First-principles data

According to HSE06+BSE, PNO [P32] has a binding energy of the lowest direct exciton of 1.453 eV, an energy of the lowest bright exciton of 6.010 eV and a refractive index at 589 nm with excitons of 1.862.